| crystal | symmetry | theory | result |
|---|---|---|---|
| NaCdInCl6 | P-31c | r2SCAN+rVV10 | field gradient Vzz (Na) -0.056 ×10²¹ V/m²; field gradient's asymmetry (Na) 0.00; quadrupole coupling size (Na) 0.141 MHz; highest NQR line (Na) 0.071 MHz; field gradient Vzz (Cd) 1.30 ×10²¹ V/m²; field gradient's asymmetry (Cd) 0.00 |
| CaHg2 intermetallic | P6/mmm, No. 191 | r2SCAN meta-GGA | field gradient Vzz (Ca) -0.05 ×10²¹ V/m²; field gradient's asymmetry (Ca) 0.00; quadrupole coupling size (Ca) 0.050 MHz; highest NQR line (Ca) 0.011 MHz |
| calcium platinum nitride Ca2PtN2 | I4/mmm, No. 139 | r2SCAN meta-GGA | field gradient Vzz (Ca) 1.51 ×10²¹ V/m²; field gradient's asymmetry (Ca) 0.12; quadrupole coupling size (Ca) 1.49 MHz; highest NQR line (Ca) 0.318 MHz; field gradient Vzz (N) -2.35 ×10²¹ V/m²; field gradient's asymmetry (N) 0.08 |
| Sr2H4F13P | P4122, No. 91 | r2SCAN meta-GGA | field gradient Vzz (Sr) 6.81 ×10²¹ V/m²; field gradient's asymmetry (Sr) 0.43; quadrupole coupling size (Sr) 50.2 MHz; highest NQR line (Sr) 8.24 MHz; field gradient Vzz (P) -0.145 ×10²¹ V/m²; field gradient's asymmetry (P) 0.80 |